Computed values

rhombohedral NaTaO2 [R3m, #160]
functional: DFT-r2SCAN
mass density: 8.96 g/cm³
formation energy with respect to competing phases: 41 meV atom⁻¹
E_coh per atom: 6.09 eV atom⁻¹